## Ag3Cd in P6_3/mmc
DFT (PBEsol) results
unit cell volume (Z = 2): 138.5 Å³

## Sc4C5 in Pbam
r²SCAN+rVV10 results
unit cell volume (18 atoms): 229.5 Å³

## ZrTiSe3S in Amm2
GFN1-xTB (tight binding) results
remark: doubtful: it relaxed to a cell whose proportions differ from the given one's by over 8%
unit cell volume: 269.7 Å³
number of atoms in the cell: 12
volume per atom: 22.47 Å³

## BeHg4S4Te in R3m
r²SCAN+D4 results
unit cell volume (hexagonal axes, 30 atoms): 750.0 Å³
volume per atom: 25.00 Å³